Calculated properties

We ran r2SCAN+U on BiCrTaO6 (space group Cmm2) and found that its Curie Weiss temperature is -39 K.
When Hf2Co12Si7 (space group P-6) is calculated with DFT (r2SCAN), the states at the Fermi level is 0.54 per eV per atom.
When substitutional fluorine on the oxygen site in γ-Mg2GeO4 is calculated with r2SCAN with HSE06 band edges, the unpaired electrons (charge +1) is 0.00, the unpaired electrons (charge 0) is 1 and the unpaired electrons (charge -1) is 0.00.
When Ca2AgAl7 (space group P4mm) is calculated with DFT (r2SCAN), the bulk modulus is 66 GPa.
When substitutional vanadium on the gallium site in Ga2Na2GeO6 (space group C2/m, no. 12) (defect formation energy minimized over growth conditions) is calculated with r2SCAN with HSE06 band edges, the formation energy with Fermi level in mid gap is 0.35 eV.
We ran hybrid DFT (HSE06) on CuBa2F6 (space group C2/m, no. 12) and found that its computed band gap is 4.41 eV.
When K4Cd4As2BiSb (space group I4mm, no. 107) ((110) in-plane biaxial strain of -3.6%) is calculated with PET-OMat-S (machine-learned potential), the volume is 29.9 Å³ per atom.
When substitutional thulium on the lanthanum site in H-LaBO3 is calculated with r2SCAN with HSE06 band edges (remark: further charges may be stable), the zero phonon line (electron capture at charge +1) is 5.40 eV, the relaxation energy (electron capture at charge +1) is 1.31 eV, the mean phonon energy (electron capture at charge +1) is 67 meV, the classical barrier to nonradiative capture (electron capture at charge +1) is 3.19 eV, the emission peak if radiative (electron capture at charge +1) is 4.09 eV and the emission width at 300 K (electron capture at charge +1) is 0.75 eV.
When Tb4N2Te3 (space group Pnna, no. 52) is calculated with r2SCAN+rVV10, the hole mass (along b) is 0.17 m_e, the hole mass (along c) is 1.2 m_e and the hole mass (along a) is 2.3 m_e.
When La3Cr2CmV2O12 (space group Pmm2, no. 25) is calculated with r2SCAN+U, the energy above hull is 44 meV/atom, the density is 7.46 g/cm³, the net moment is 0.00 μB per formula unit and the formation energy with spin-orbit coupling is -3.151 eV/atom.
We ran HSE12s on SnIn2AgAu2 (space group P-4m2, no. 115) ((001) in-plane biaxial strain of -0.75%) (remark: without LO-TO splitting) and found that its highest zone-center phonon frequency is 147 cm⁻¹.
When SbP2 (space group C2/m, no. 12) is calculated with r2SCAN+rVV10, the mean Bader charge (Sb) is 0.45 e and the mean Bader charge (P) is -0.22 e.
We ran DFT-PBEsol on ZnMg2Si (space group Amm2, no. 38) and found that its resistivity at 300 K is 9.5 μΩ cm.
We ran r2SCAN+rVV10 on W(110) on WO2(100) (tugarinovite structure) and found that its work of separation is 2.89 J/m², its work of adhesion (at most twice the metal's surface energy) is 2.89 J/m², its contact angle is 105 degrees and its spacing is 1.81 Å.
We ran r2SCAN+rVV10 on Fm-3m RbI(100) on F-43m ZnS(110) and found that its work of separation is 0.252 J/m², its shortest distance across is 2.78 Å and its interface dipole is -0.896 eV.
We ran DFT (r2SCAN) on Mg2SSe (space group I41/amd, no. 141) (under 2 GPa) and found that its lowest optical phonon at the zone centre (negative if imaginary) is 103.6 cm⁻¹.
When Rb3BAs2 (space group C2/c, no. 15) (under 4.5 GPa) is calculated with G0W0+BSE, the binding energy of the lowest direct exciton is 0.645 eV.
When HfMnSi (space group P-62m) is calculated with DFT (r2SCAN), the field gradient Vzz (Hf) is -3.78 ×10²¹ V/m², the field gradient's asymmetry (Hf) is 0.68, the quadrupole coupling size (Hf) is 308 MHz, the highest NQR line (Hf) is 62.8 MHz, the field gradient Vzz (Mn) is 1.51 ×10²¹ V/m² and the field gradient's asymmetry (Mn) is 0.01.
When Bi2Te3 (space group Fddd, no. 70) (temperature: 600, bands: hse06, doping: 19) is calculated with Boltzmann transport with scattering in proportion to the density of states (r2SCAN's bands fitted to HSE06's, without spin-orbit coupling), the Seebeck coefficient with 10¹⁹ electrons per cm³ at 600 K, with scattering in proportion to the density of states is -277 μV/K and the Seebeck coefficient with 10¹⁹ holes per cm³ at 600 K, with scattering in proportion to the density of states is 285 μV/K.
When GaIn3SbAs3 (space group Amm2, no. 38) is calculated with DFT-PBEsol, the lowest optical phonon at the zone centre (negative if imaginary) is 38.99 cm⁻¹.
When VMoSeTe3 (space group P3m1, no. 156) is calculated with PBEsol+DMFT, the largest lasting moment of a d shell in the paramagnet is 0.820 μB, the largest instantaneous moment of a d shell is 2.010 μB and the mass enhancement of the quasiparticles is 1.780.
We ran DFT (r2SCAN) on SrNi2As2 (space group P4/nmm) and found that its field gradient Vzz (Sr) is 0.68 ×10²¹ V/m², its field gradient's asymmetry (Sr) is 0.00, its quadrupole coupling size (Sr) is 5.01 MHz and its highest NQR line (Sr) is 0.836 MHz.
We ran r2SCAN+rVV10 on BiNd2O2 (space group I4/mmm, no. 139) (remark: 4f moments left out) and found that its net magnetic moment is 0.00 μB per atom.
When InS (space group Pnnm) (-3% biaxial strain in the (010) plane) is calculated with DFT (r2SCAN), the static dielectric constant is 14.9.
We ran DFT (r2SCAN) on Al9Zn2Sr3 (space group Immm, no. 71) and found that its width of hyperbolic range is 0.00 eV and its mean interband ε2 from 800 to 2500 nm is 43.
When substitutional nitrogen on the oxygen site neighboring interstitial hydrogen in C-type Sc2O3 is calculated with hybrid DFT (HSE06) (remark: shallow levels aren't counted), the lowest stable charge is -2 e.
When SbF2 (space group P-3, no. 147) is calculated with HSE06 with spin-orbit coupling, the band gap by HSE06 with spin-orbit coupling is 0.44 eV and the topological band gap by HSE06 is 0.44 eV.
We ran r2SCAN+D3(BJ)-ATM on NaRhS2 (space group P-3m1) (+1% uniaxial strain along [11-20]) and found that its volume is 17.6 Å³ per atom.
We ran DFT (r2SCAN) on AlMgCa2 (space group P4/mmm, no. 123) and found that its states at the Fermi level is 0.51 per eV per atom.
We ran rVV10 on an atomically thin sheet of ZnSnSSe (space group P3m1, no. 156) (3-layer-thick film) and found that its cleavage energy is 0.37 J/m².
We ran DFT (LDA) on Ni5Au2Rh4 (space group P-1, no. 2) (at the lattice parameters of Co2Rh4Ni5) (remark: doubtful) and found that its net magnetic moment is 0.00 μB per atom.
We ran PET-MAD-S 1.6 (machine-learned potential) on AuSbTe2 (space group Amm2, no. 38) and found that its lowest optical phonon at the zone centre (negative if imaginary) is 70.06 cm⁻¹.